Q: What does r2SCAN give for the Ca$_2$Ir$_2$InSn$_3$(001) surface in No. 8 (top layer Sn, then CaIr and In)?
A: The work function is 4.24 eV.

Task: estimate the SevenNet-l3i5 (machine-learned potential) result for Ga4Se3STe2 in Cm.
Answer: bulk modulus 23 GPa

Task: estimate the r2SCAN+rVV10 result for amorphous Se$_{62}$Ge$_{31}$Sb$_7$ (remark: a learned potential made the glass).
Answer: density 4.41 g/cm³

Task: estimate the r2SCAN result for Rb$_2$TaPo$_3$O$_{12}$ in No. 166.
Answer: permittivity at 633 nm (ε1) 4.5 and permittivity at 633 nm (ε2) 2.5

Q: What does HSE06 give for CsSbTeO6 in Imma?
A: The computed least direct gap is 3.00 eV, the computed band gap with spin-orbit coupling is 2.63 eV and the computed least direct gap with spin-orbit coupling is 3.00 eV.

Q: What does r2SCAN+rVV10 give for Rb$_2$YInCl$_6$ in No. 14?
A: The energy above hull is 35 meV/atom, the cohesive energy is 3.88 eV/atom and the density is 3.05 g/cm³.

Task: estimate the HSE06 result for Ba$_3$CeNi$_2$O$_8$ in No. 164.
Answer: computed least direct gap 3.12 eV

Task: estimate the r2SCAN result for the Bi$_{\mathrm{Ge}}$-S$_{\mathrm{Ge}}$ complex in diamond-cubic Ge.
Answer: transition level above valence band (+1/-1) 0.48 eV

Q: What does r2SCAN give for the point defect As$_{\mathrm{S}}$ (2-fold site) in NaBS$_2$ in No. 167 (1 in 24)?
A: The substitution energy is 2.69 eV.

Q: What does vdW-DF2 give for BaPbRuGe$_2$ in No. 107?
A: The density of states within about 0.2 eV of the Fermi level is 0.789 states/eV per atom.

Q: What does r2SCAN give for 4H-GeC (-3% uniaxial strain along [0001])?
A: The static dielectric constant is 10.4.

Task: estimate the r2SCAN+rVV10 result for Ag2AmBr8 in C2/m.
Answer: hole density of states mass 4.9 m_e, effective density of valence states at 300 K 2.7e+20 per cm³ and distance to the next valence band of its spin 0.00 eV

Task: estimate the LDA result for LaRhAs in No. 194.
Answer: density of states within about 0.2 eV of the Fermi level 0.989 states/eV per atom

Task: estimate the r2SCAN+rVV10 result for C$_{10}$H$_{10}$Br$_6$N$_2$O$_2$U in No. 2.
Answer: field gradient Vzz (O) 0.24 ×10²¹ V/m², field gradient's asymmetry (O) 0.04, quadrupole coupling size (O) 0.146 MHz and highest NQR line (O) 0.044 MHz

Task: estimate the r2SCAN result for FrAl2F7 in P2/m.
Answer: mean Bader charge (Fr) 0.96 e, mean Bader charge (Al) 2.65 e and mean Bader charge (F) -0.89 e

Q: What does r2SCAN+rVV10 give for SrNi in P63/mmc?
A: The nearest neighbours (Ni–Ni) is 2.34 Å and the nearest neighbours (Sr–Ni) is 3.08 Å.